First-principles data

We ran r2SCAN with HSE06 band edges on Sn incorporated on the In sublattice (SnIn) in In6WO12 [R-3] (at the defect's most favorable μ limit) (remark: further charges may be stable) and found that its defect formation energy E^f for a mid-gap Fermi level is -1.08 eV.